{"compound": "AlCoO8V2", "space_group": "No. 8", "method": "r2SCAN meta-GGA", "unit cell volume (24 atoms) [Å³]": 253.7}
{"compound": "KCd(CO3)F", "space_group": "P-6c2", "method": "r2SCAN meta-GGA", "unit cell volume [Å³]": 202.4, "number of atoms in the cell": 14}
{"compound": "ClCuH6NO6Se2", "space_group": "No. 62", "method": "r2SCAN meta-GGA", "unit cell volume [Å³]": 788.1, "number of atoms in the cell": 68}
{"compound": "InPdZr6", "space_group": "No. 200", "method": "HSE12", "unit cell volume [Å³]": 171.3, "number of atoms in the cell": 8}
{"compound": "CsH6IrMn", "space_group": "No. 156", "method": "r2SCAN meta-GGA", "unit cell volume [Å³]": 183.4, "number of atoms in the cell": 9}
{"compound": "BiOSeTl", "space_group": "No. 12", "method": "MACE-MPA-0 (machine-learned potential)", "unit cell volume [Å³]": 396.0, "number of formula units Z": 4}
{"compound": "La2VAsO8", "space_group": "I-4m2", "method": "DFT (PBEsol)", "unit cell volume (Z = 2) [Å³]": 357.7, "volume per atom [Å³]": 14.90}
{"compound": "Cl8NaPb2Pu", "space_group": "No. 10", "method": "r2SCAN+rVV10", "unit cell volume (12 atoms) [Å³]": 358.7}